DFT results

Zr4N3 (001) (C2/m, No. 12), terminated by Zr over N, Zr and N by DFT-r2SCAN → electron work function 3.37 eV
Zn4B6O12S (I-43m, No. 217), electrons as charge carriers by r²SCAN + spin-orbit coupling → thermopower S with 1e+18 carriers/cm³ at 600 K -497 μV/K, thermopower S with 1e+19 carriers/cm³ at 600 K -302 μV/K, thermopower S with 1e+20 carriers/cm³ at 600 K -127 μV/K